DFT results

HSEsol run on chalcopyrite ZnGeSb2 (I-42d) finished: total magnetic moment = 0.00 μB per formula unit
PBEsol+SOC run on BiNi2GaO6 (#146) (remark: other calculations of this phase find no net moment) finished: total magnetic moment = 1.99 μB/formula unit
r²SCAN+rVV10 run on CrTa2Te6 (P-1) finished: total magnetic moment = 0.51 μB/formula unit
r2SCAN run on lithium hafnate (#65) finished: net magnetic moment = 0.00 μB per formula unit
r2SCAN run on Cu2MoO5 (C2/m) (remark: doubtful; other calculations of this phase find no net moment) finished: magnetic moment per formula unit = 2.0 μB
PBE+U run on Li4Ti5V3O16 (#8) (remark: other calculations of this phase find no net moment) finished: magnetic moment = 7.0 μB/formula unit
HSE12s run on ScMnPd6 (P4/mmm) (remark: other calculations of this phase find no net moment) finished: magnetic moment = 4.64 μB per formula unit
WC run on FePtNi2 (#47) (remark: another spin order may be lower) finished: magnetic moment per formula unit = 4.58 μB
r²SCAN+rVV10 run on Hf3Cl10 (#8) finished: magnetic moment = 0.00 μB per formula unit
r2SCAN run on VWN3 (#156) finished: total spin moment per formula unit = 0.03 μB
HSE06 run on AuSi7(P2O7)8 (#2) (remark: the magnetic order is undecided) finished: magnetic moment = 1.00 μB/formula unit
r2SCAN run on Er3Cu4Si4 (#71) (remark: 4f moments left out) finished: total spin moment per formula unit = 0.00 μB
LDA run on FeRu (#221) (remark: not the ground state) finished: magnetic moment = 2.59 μB/formula unit
LDA run on C10H12Br2CuN4O2 (P-1) (remark: other calculations of this phase find no net moment) finished: magnetic moment per formula unit = 1.00 μB
r2SCAN run on Zr32C31 (#221) finished: net moment = 0.00 μB/formula unit
r²SCAN+D4 run on barium gadolinium niobate (#87) finished: magnetic moment per formula unit = 7.0 μB